Calculated properties

DFT-PBEsol gives beryllium cadmium telluride (Be4CdTe5) [P3m1] a volume of the conventional unit cell (20 atoms) of 485.2 Å³.

DFT (r2SCAN) predicts that La2SF4 [R-3m] has a volume of the unit cell (hexagonal axes, 21 atoms) of 340.0 Å³.

DFT (r2SCAN) gives K2CdGeO4 [I-4] a volume of the unit cell (Z = 2) of 265.1 Å³.

r2SCAN+rVV10 predicts that intermetallic Ca2Pd2Sn [C2/c] has a unit cell volume of 449.8 Å³, a number of atoms in the cell of 20 and a volume per atom of 22.49 Å³.

MS-B86bl predicts that intermetallic ZrSc2Al9 [P-3m1] has a unit cell volume (12 atoms) of 208.2 Å³.

PET-OMat-S (machine-learned potential) predicts that AlTaCSi [R3m] has a cell volume V (hexagonal axes, Z = 3) of 161.1 Å³.

vdW-DF2 predicts that iridium trisilicide [P63mc] has a unit cell volume (Z = 2) of 141.3 Å³.

MACE-MPA-0 (a learned potential that was trained on PBE), at its own relaxed structure and not DFT's gives Cu2O(SO4) [C2/m] a volume of the conventional unit cell (Z = 4) of 400.0 Å³ and a volume per atom of 12.50 Å³.

revPBE gives intermetallic Ta4Co7Ag [C2/m] a unit cell volume (24 atoms) of 325.6 Å³ and a volume per atom of 13.57 Å³.

PET-OMat-S (machine-learned potential) gives gallium aluminum phosphide (Ga2AlP3) [I-4m2] a unit cell volume of 250.5 Å³ and a number of formula units Z of 2.

SevenNet-0 (machine-learned potential) predicts that MgCdSn2O4 [P3m1] has a unit cell volume of 137.1 Å³ and a number of formula units Z of 1.

DFT (r2SCAN) predicts that PuRu2SiC [Cmcm] has a volume of the conventional unit cell (Z = 4) of 303.6 Å³.

HISS predicts that zirconium titanium germanide (ZrTiGe) [P4/nmm] has a volume of the conventional unit cell of 107.5 Å³ and a number of formula units Z of 2.

DFT (r2SCAN) gives barium vanadium arsenide (BaV2As2) [I4/mmm] a unit cell volume of 222.3 Å³ and a number of atoms in the cell of 10.

CHGNet 0.3.0 (machine-learned potential) gives nickel [Im-3m] a unit cell volume (2 atoms) of 21.61 Å³.

hybrid DFT (HSE06) gives tantalum phosphide (Ta3P5) [Cmcm] a cell volume of 590.6 Å³ and a number of formula units Z of 4.

hybrid DFT (HSE06) predicts that Cs3(H2S)3(SeH)2Br [Cm] has a unit cell volume (34 atoms) of 981.9 Å³ and a volume per atom of 28.88 Å³.

PET-OMAD-S (machine-learned potential) predicts that In5AlN4Sb2 [P3m1] has a conventional cell volume of 225.4 Å³ and a number of formula units Z of 1.

DFT-PBEsol predicts that Mo3Co3Al2 [R32] has a conventional cell volume (hexagonal axes) of 314.3 Å³ and a number of formula units Z of 3.

MACE-MPA-0 (machine-learned potential) gives barium lanthanum copper sulfide (BaLaCuS3) [P21/m] a volume of the unit cell (12 atoms) of 322.2 Å³.

DFT (r2SCAN) gives intermetallic TbAuIn [P-62m] a cell volume of 205.3 Å³, a number of formula units Z of 3 and a volume per atom of 22.81 Å³.

DFT (r2SCAN) gives intermetallic SrPd6Cu6 [Immm] a unit cell volume of 379.6 Å³, a number of atoms in the cell of 26 and a volume per atom of 14.60 Å³.

DFT (r2SCAN) predicts that manganese platinum oxide (MnPtO4) [I41md] (remark: not the ground state) has a unit cell volume (Z = 4) of 241.3 Å³.

MACE-MPA-0 (machine-learned potential) gives intermetallic Cd3Tl [R-3m] a unit-cell volume (hexagonal axes, 12 atoms) of 306.1 Å³.

DFT (r2SCAN) predicts that Na2LiPSe4 [I-4] has a volume of the unit cell (16 atoms) of 395.5 Å³.

DFT (LDA) gives SC16 GaAs [Pa-3] a unit cell volume (Z = 8) of 327.0 Å³ and a volume per atom of 20.44 Å³.

PW91 gives elemental bismuth-I a cell volume (hexagonal axes) of 221.7 Å³ and a number of atoms in the cell of 6.

DFT (r2SCAN) gives Sr2La2FeTi3SiN7 [P21/m] a volume of the unit cell (Z = 2) of 484.8 Å³.

GFN1-xTB (tight binding) gives indium aluminum phosphide (InAlP2) [P-4m2] a unit-cell volume of 95.01 Å³ and a number of atoms in the cell of 4.

DFT-PBEsol gives mercury zinc sulfide (HgZnS2) [R3m] a unit-cell volume (hexagonal axes, 12 atoms) of 265.4 Å³ and a volume per atom of 22.12 Å³.

r2SCAN+rVV10 predicts that Cu2MgSiTe3S [Cm] has a unit cell volume of 397.6 Å³ and a number of atoms in the cell of 16.

hybrid DFT (HSE06) predicts that Ba2LuPO6 [Fm-3m] has a unit cell volume (40 atoms) of 501.5 Å³.